Simulation summary

| crystal | space group | measured | functional | remark | result |
|---|---|---|---|---|---|
| Ba4AlSbO8 | Cmmm | - | r2SCAN | - | density 6.38 g/cm³; energy above competing phases -3 meV/atom; cohesive energy 5.42 eV/atom |
| monoclinic SnBi₂S₅ | C2/m, #12 | - | r2SCAN | - | density 5.82 g/cm³; energy above competing phases 19 meV/atom; cohesive energy 3.26 eV/atom |
| monoclinic Ga₂In₂GeSiAs₃P | Cm, #8 | - | r2SCAN+rVV10 | - | density 5.08 g/cm³; energy above competing phases 61 meV/atom; cohesive energy 3.57 eV/atom |
| a-(Ga₂O₃)₀.₇₇(SnO₂)₀.₂₃ | - | - | r2SCAN+rVV10 | a learned potential made the glass | density 5.51 g/cm³ |
| La2ZnTiO6 | P21/c | - | r2SCAN | - | density 6.54 g/cm³; energy above competing phases -2 meV/atom; cohesive energy 6.38 eV/atom |
| a-Si₃₂Se₆₈ (at.%) | - | - | r2SCAN+rVV10 | a learned potential made the glass | density 3.269 g/cm³; Young's modulus 12.469 GPa; mean coordination 2.640; mean bond length 2.293 Å; formation energy -0.377 eV/atom |
| rhombohedral Co₃FeZr₂ | R3̄m, #166 | - | revTPSS | - | density 8.52 g/cm³; states at Fermi level 0.96 per eV per atom |
| monoclinic HgCd₂ZnMg₂Te₆ | Cm, #8 | - | HSE06 | - | density 5.357 g/cm³; mean distance to the nearest neighbour 2.768 Å; lattice constant a 16.92 Å; lattice constant b 4.561 Å; lattice constant c 10.89 Å; β of the conventional cell 105.6 ° |
| rhombohedral YPb₆Te₇ | R3̄, #148 | - | r2SCAN+rVV10 | - | density 7.74 g/cm³; energy above competing phases 58 meV/atom; cohesive energy 3.50 eV/atom; states at Fermi level 0.51 per eV per atom |
| tetragonal Zn₂GeSiAs₄ | I4̄, #82 | - | r2SCAN | - | density 5.01 g/cm³; energy above competing phases 0 meV/atom; cohesive energy 3.13 eV/atom |
| Mn2Si | P4/nmm | Mn2Si (phase not stated): density 6.2 g/cm³ (288 K) | r2SCAN | - | density 5.57 g/cm³; energy above competing phases 79 meV/atom; cohesive energy 3.98 eV/atom; states at Fermi level 0.38 per eV per atom |
| tetragonal Al₄CuAg₂ | P4/mmm, #123 | - | r2SCAN | - | density 5.666 g/cm³; mean distance to the nearest neighbour 2.630 Å; lattice constant a 4.268 Å; lattice constant c 6.229 Å; mean distance from the Ag site to its 8 nearest neighbours 2.642 Å |
| rhombohedral Cu₃AsP | R3̄m, #166 | - | r2SCAN+rVV10 | - | density 6.53 g/cm³; energy above competing phases 24 meV/atom; cohesive energy 3.85 eV/atom; states at Fermi level 0.40 per eV per atom |
| monoclinic W₆Sc₂KSi₆N₁₈ | C2/m, #12 | - | r2SCAN | - | density 6.72 g/cm³; cohesive energy 6.31 eV/atom; states at Fermi level 0.17 per eV per atom |
| FeTaO4 | I41md | - | r2SCAN+U | - | density 7.47 g/cm³; energy above competing phases 18 meV/atom |
| tetragonal AlCd₂AgTe₄ | I4̄, #82 | - | r2SCAN | - | density 5.49 g/cm³; energy above competing phases 5 meV/atom; cohesive energy 2.71 eV/atom |